Simulation summary

Calculations on V5WCr6 (Cmmm) with r2SCAN meta-GGA yield a Fermi-level DOS projected onto V 3d orbitals (per eV per V atom) of 0.88, a Fermi-level DOS projected onto W 5d orbitals (per eV per W atom) of 0.42 and a Fermi-level DOS projected onto Cr 3d orbitals (per eV per Cr atom) of 0.61.
Calculations on Cs2InTiBr6 (C2/m) with r²SCAN+U+rVV10 yield an effective mass of electrons of 6.40 m_0.
With r2SCAN meta-GGA, we obtain for TiSn2 (Fddd) a mean ε2 over 800–2500 nm (interband only, no Drude term) of 41.
Calculations on ZrPt6Cd (P4/mmm) with r2SCAN meta-GGA yield an unscreened Drude plasma energy of 4.56 eV, a minimum Drude plasma frequency over polarization directions of 4.14 eV, a lowest-energy plasmon of 23.07 eV, a solar absorptivity of the opaque material of 39 %, a T_lum (film thickness 10 nm) of 11 % and a hyperbolic spectral bandwidth Δ(ħω) of 0.00 eV.